Within HSE06, magnesium telluride (MgTe) (P42/mnm, tetragonal) is found to have a unit cell volume of 281.3 Å³ and a number of atoms in the cell of 8.
Within PBE, Rb2NaLuF6 (Fm-3m) is found to have a unit cell volume (40 atoms) of 716.4 Å³ and a volume per atom of 17.91 Å³.
Within r2SCAN+rVV10, tetradymite-type Sb2Te2Se (R-3m) is found to have a unit cell volume (hexagonal axes) of 468.0 Å³ and a number of formula units Z of 3.
Within PBEsol, Ga3N2Sb (P3m1, trigonal) is found to have a unit cell volume of 193.6 Å³, a number of formula units Z of 2 and a volume per atom of 16.13 Å³.
GaYN2 (P3m1, trigonal) was studied in PBEsol, where its unit cell volume (Z = 1) equals 58.46 Å³.
Within SevenNet-l3i5 (machine-learned potential), Ni2KSe2 (I4/mmm, tetragonal) is found to have a unit cell volume (10 atoms) of 204.3 Å³ and a volume per atom of 20.43 Å³.
Within PET-OMat-S (machine-learned potential), cesium bismuth double molybdate (CsBiMo2O8) (P-3m1, trigonal) is found to have a unit cell volume of 278.4 Å³, a number of formula units Z of 1 and a volume per atom of 23.20 Å³.
BaLa2O2 (P3m1) was studied in r2SCAN, where its unit cell volume equals 120.9 Å³ and its number of formula units Z equals 1.
Zn2CaSi (R-3m, rhombohedral) was studied in optB86b-vdW, where its unit cell volume (hexagonal axes) equals 238.2 Å³, its number of atoms in the cell equals 12 and its volume per atom equals 19.85 Å³.
TaZr2N4 (C2/m, monoclinic) was studied in r2SCAN, where its unit cell volume (Z = 2) equals 177.0 Å³.
Within PBEsol, TiMoCu4 (F-43m) is found to have a unit cell volume of 306.3 Å³, a number of formula units Z of 4 and a volume per atom of 12.76 Å³.
Within PET-MAD-S 1.6 (machine-learned potential), PoGa2Se4 (I4/m, tetragonal) is found to have a unit cell volume of 382.7 Å³, a number of atoms in the cell of 14 and a volume per atom of 27.34 Å³.
Within PBE, Al3Ru2 (P63/mmc, hexagonal) is found to have a unit cell volume (10 atoms) of 158.2 Å³ and a volume per atom of 15.82 Å³.
Within r2SCAN, MoWSi4 (Cmmm) is found to have a unit cell volume of 160.7 Å³, a number of formula units Z of 2 and a volume per atom of 13.39 Å³.
NiNa4TeO6 (P-1, triclinic) was studied in r2SCAN+U, where its unit cell volume (24 atoms) equals 273.8 Å³.
V8La4Li6NaO24 (Pmm2, orthorhombic) was studied in r2SCAN, where its unit cell volume (43 atoms) equals 461.0 Å³ and its volume per atom equals 10.72 Å³.